* TaSiAs (P4/nmm): r²SCAN E<sub>f</sub> -0.55 eV per atom
* Co7Ni5 (Pmm2): MACE-MPA-0 (machine-learned potential) E<sub>f</sub> 0.00 eV per atom
* Sn<sub>3</sub>Ga<sub>2</sub>La<sub>2</sub> (C2/m): r²SCAN E<sub>f</sub> -0.60 eV per atom
* MoPt12 (Im-3): HSE06 (remark: doubtful: it includes the strain energy of another functional's geometry) E<sub>f</sub> -0.06 eV per atom
* AlAu<sub>4</sub>Pd (Amm2): r²SCAN E<sub>f</sub> -0.25 eV per atom
* stannite CdCu<sub>2</sub>SiTe<sub>4</sub>: LDA (remark: doubtful: it includes the strain energy of another functional's geometry) E<sub>f</sub> -0.10 eV per atom
* Zn<sub>5</sub>SSe<sub>2</sub>Te<sub>2</sub> (I4mm): PBEsol E<sub>f</sub> -0.33 eV per atom
* PbKCsF<sub>6</sub> (P312): r2SCAN+rVV10 E<sub>f</sub> -2.62 eV per atom
* MnCl<sub>2</sub>·2H<sub>2</sub>O (C2/m): r2SCAN+U+rVV10 E<sub>f</sub> -1.29 eV per atom; vs observed: formation enthalpy = -261 kcal/mol for MnCl2(H2O)2, or -1.258 eV/atom (298 K)
* SnCd<sub>6</sub>S<sub>3</sub>Se<sub>4</sub> (Cm): TM (remark: doubtful: it includes the strain energy of another functional's geometry) E<sub>f</sub> -0.55 eV per atom
* Zn2Ga8Sn (Cmmm): r²SCAN E<sub>f</sub> 0.12 eV per atom
* TaMoIr2Co4 (Cmmm): PET-OMat-S (machine-learned potential) E<sub>f</sub> -0.25 eV per atom
* Sc<sub>6</sub>CoYBr<sub>12</sub> (R-3): r2SCAN+rVV10 E<sub>f</sub> -1.72 eV per atom
* Zn<sub>2</sub>Nb<sub>4</sub>C (Fd-3m): r²SCAN E<sub>f</sub> -0.29 eV per atom
* Sn<sub>2</sub>Sc<sub>2</sub>La<sub>2</sub>N (I4/mmm): MS-PBEl E<sub>f</sub> -1.14 eV per atom
* Ga2GeSe5 (Cmcm): WC (remark: doubtful: it includes the strain energy of another functional's geometry) E<sub>f</sub> -0.29 eV per atom